crystal; space group; method; remark; energy of mixing from CuGaO2 and CuInO2 in the R-3m structure [meV/atom]
monoclinic Cu3InGa2O6; C2/m, no. 12; B3LYP; doubtful: it includes the strain energy of another functional's geometry; 18.18